DFT results

compound & symmetry & theory & result \\
\hline
gallium(II) sulfide (GaS) & R-3m, #166 & HSE06+D3(BJ) & cell volume V (hexagonal axes, Z = 6) 250.8 Å³ \\
CoIr$_{2}$Cr & Pmmn, #59 & PET-OMat-S (machine-learned potential) & unit cell volume 101.5 Å³; number of formula units Z 2 \\
Bi$_{2}$La$_{2}$CaTe$_{3}$ & I4/mmm, #139 & r2SCAN meta-GGA & unit-cell volume 531.8 Å³; number of atoms in the cell 16 \\
PaCs$_{2}$Cl$_{7}$ & C2/c, #15 & r2SCAN+rVV10 & volume of the conventional unit cell (Z = 4) 1239 Å³ \\
WCu$_{6}$O$_{6}$F$_{6}$ & R-3, #148 & r2SCAN meta-GGA & unit-cell volume (hexagonal axes, Z = 3) 632.7 Å³ \\
Co$_{6}$MoTi & P-6m2, #187 & EAM (force field) & cell volume (8 atoms) 99.04 Å³; volume per atom 12.38 Å³ \\
K2B3ON3 & P321 & r2SCAN+rVV10 & unit cell volume 131.4 Å³; number of formula units Z 1 \\
In$_{2}$S$_{2}$Te & I4$_{1}$md, #109 & PET-MAD-S 1.6 (machine-learned potential) & unit cell volume 635.3 Å³; number of formula units Z 4; volume per atom 31.76 Å³ \\
Bi4O4TeS & Cmmm & r2SCAN+rVV10 & volume of the conventional unit cell (Z = 2) 377.1 Å³ \\
SnCu$_{2}$GeS$_{6}$ & R3, #146 & rev-vdW-DF2 & unit cell volume (hexagonal axes, 30 atoms) 595.6 Å³ \\
TlSe-type thallium monosulfide & - & r2SCAN-L & volume of the conventional unit cell 431.5 Å³; number of atoms in the cell 16 \\
RuNiCa$_{2}$Si$_{2}$ & P-4m2, #115 & r2SCAN meta-GGA & conventional cell volume (6 atoms) 113.8 Å³ \\